DFT results

vdW-DF3-opt1 gives monoclinic Ge2H12Al2N2 [P21/c, #14] a calculated lowest direct bandgap of 3.414 eV.
r²SCAN predicts that a C_{N} center (site 3 of 4) in tetragonal hafnium titanium nitride (Hf6TiN7) [I4/mmm, #139] (7.14% C) has a unit-cell edge length a of 3.184 Å, a lattice parameter c of 31.52 Å, a doped-site bond distance d_avg, averaged over the 6 nearest neighbours of 2.259 Å and a per-atom volume change ΔV/V0 of 0.532 %.
r²SCAN gives tetragonal Li5PS(101) [P4/mmm, #123] a valence band maximum below the vacuum level of 3.08 eV.
DD-RSH-CAM gives a Se_{i} center in tetragonal In2TeSe4 [I4/m, #87] (remark: further charges may be stable) an E(2+/0) - E_VBM of 0.62 eV, an E_CBM - E(2+/0) of 1.57 eV, an E(0/2-) - E_VBM of 1.89 eV and an E_CBM - E(0/2-) of 0.30 eV.
r²SCAN gives triclinic francium tungsten chloride (FrWCl7) [P-1, #2] a crystallographic density Dx of 4.01 g/cm3 and an energy above the convex hull of competing phases of 18 meV atom⁻¹.
HSE06 predicts that orthorhombic ordered BeHgS0.5Te1.5 [Pmm2, #25] (-1% biaxial strain in the (001) plane) has a longest Hg–X distance (X = first-shell neighbor) of 2.788 Å and a strain perpendicular to the (001) plane of 1.027 %.
r2SCAN+rVV10 predicts that C6H10Cl2CuN14 [P21/c] has a minimum C–H interatomic distance of 1.08 Å, a N–N nearest-neighbor distance of 1.14 Å, a minimum C–N interatomic distance of 1.32 Å, a minimum Cu–N interatomic distance of 1.98 Å and a minimum Cu–Cl interatomic distance of 2.30 Å.
r²SCAN predicts that ScZr2Zn [Immm] has an unscreened Drude plasma energy of 3.73 eV, a lowest unscreened intraband plasma energy over electric-field directions of 2.99 eV, a lowest plasmon energy of 6.03 eV, a −Re(ε)/Im(ε) at a wavelength of 633 nm of 0.06, a total solar absorptance of an opaque surface of 40 % and a visible light transmission (VLT) through a 10 nm film of 20 %.
In experiments on CdCl2 (R-3m), the formation enthalpy is -391.5 kJ/mol, or -1.353 eV/atom (C19, 298.15 K). r2SCAN-L gives rhombohedral cadmium(II) chloride (CdCl2) [R-3m, #166] an E_f of -1.33 eV per atom.
G₀W₀@r2SCAN predicts that anti-Ruddlesden-Popper Sr4P2O [I4/mmm] has an onset of fast impact ionization (II) by conduction electrons in one-shot GW of 5.78 eV, a calculated G₀W₀ QP energy gap taken as input to the ionization rates of 2.42 eV, an onset energy of fast impact ionization for holes (G0W0) of 8.3 eV and a G0W0 electron lifetime at 15 eV above the CBM of 0.42 fs.
r²SCAN gives tetragonal Ta2MnRh intermetallic [P4/mmm, #123] a minimum Ta–Rh interatomic distance of 2.78 Å and a minimum Ta–Mn interatomic distance of 2.80 Å.
revPBE+D3 predicts that cubic Fe2MnGa intermetallic [Fm-3m, #225] (remark: in its own antiferromagnetic order) has a magnetic moment per atom of 0.00 μB per atom.
r2SCAN+rVV10 shifted to the HSE06 gap predicts that monoclinic rubidium thallium protactinium telluride (RbTl2PaTe4) [P2/m, #10] has a long-wavelength index of refraction of 2.90, an electronic dielectric constant of 8.38, a real refractive index (589 nm) of 3.66, a long-wavelength refractive-index anisotropy of 0.425, a birefringence at 589 nm of 1.035 and a direct absorption edge (α = 1 μm⁻¹) of 1.62 eV.
G₀W₀@r2SCAN predicts that triclinic CuTiPS5 [P-1, #2] (start: r²SCAN) has a minimum direct band gap Eg (G0W0 on r2SCAN) of 1.70 eV and an offset of the smallest direct gap above the band gap in G0W0 starting from r2SCAN of 0.05 eV.
r2SCAN+rVV10 predicts that Y6Pt2Te3S [C2/m] has a real part of the dielectric function at 633 nm of 6.4 and an imaginary part of the relative permittivity at 633 nm of 4.2.
r²SCAN predicts that tetragonal calcium lanthanum cobalt boride (CaLaCo4B4) [P4/mmm, #123] has an ωp of 3.12 eV, a root-mean-square Fermi velocity of 3.80 ×10⁵ m/s, a ρ0 × λ of 20.4 ×10⁻¹⁶ Ω m², a lowest plasma frequency ωp of 2.99 eV, a largest principal plasma frequency of 3.18 eV and a ρ0λ along the best axis of 19.8 ×10⁻¹⁶ Ω m².
r2SCAN+rVV10 predicts that FrAuNpSe3 [Cmcm] has a formation energy relative to the convex hull of 0.0 meV atom⁻¹, a crystallographic density Dx of 8.19 g/cm3 and a formation energy E_f calculated with spin–orbit coupling (SOC) of -1.273 eV per atom.
r2SCAN+rVV10 predicts that the NaMgF3(010) (Pnma)/Ta3N5(110) (Cmcm) interface has a work of interfacial separation of 0.962 J/m², a minimum atom–atom distance between film and substrate of 2.04 Å and an interface dipole potential step ΔV of -0.939 eV.
r²SCAN gives tetragonal Zr2RhAu intermetallic [P4/mmm, #123] a density of electronic states g(E) within roughly 0.2 eV on either side of the Fermi level of 1.016 states/eV per atom, a Fermi-surface average of vF of 4.825 10⁵ m/s, a C11 of 175.2 GPa, a C12 of 98.66 GPa, a C13 of 167.0 GPa and a C33 of 199.9 GPa.
HSE06 + SOC predicts that electrons in Mg3SeS2 [Cc] has a maximum S²σ/τ at 300 K for abs(S) ≥ 100 μV/K of 2.0 ×10¹⁰ W/(m K² s), a maximum S²σ/τ at 600 K for abs(S) ≥ 100 μV/K of 6.1 ×10¹⁰ W/(m K² s) and a maximum S²σ/τ at 900 K for abs(S) ≥ 100 μV/K of 32 ×10¹⁰ W/(m K² s).
r2SCAN+rVV10 predicts that the MgSiAs2(001) (I-42d)/InP(100) (F-43m) interface, lattice match 2 (remark: not checked against measurements) has a VBO (MgSiAs2 relative to InP) of 0.07 eV and a CBO (MgSiAs2 relative to InP) of 0.46 eV.
r2SCAN+rVV10 predicts that Ba2AuZnN [P21/m] has a G of 10.6 GPa, an elastic modulus (E) of 28.2 GPa, a transverse contraction ratio of 0.33, a crystallographic density Dx of 7.07 g/cm3, a hydrostatic bulk modulus of 20.7 GPa and a universal elastic anisotropy (AU) of 2.4.
r2SCAN+U predicts that orthorhombic cesium cobalt oxide (Cs3CoO4) [Pnma, #62] has a formation energy relative to the convex hull of 37 meV atom⁻¹ and a crystallographic density Dx of 4.87 g/cm3.
r2SCAN with independent particles and r2SCANh's gap predicts that hexagonal zinc molybdenum nitride (ZnMoN2) [P63mc, #186] (gap: own, wavelength: 589, thickness: 500) has a spread of the absorption onset energy E_onset between polarisations of 0.41 eV, an absorption coefficient at 589 nm of 2.32 per μm, a photovoltaic efficiency limit for an absorber thickness of 500 nm of 3.1 % and an electronic contribution to the relative permittivity at the independent-particle level of 11.72.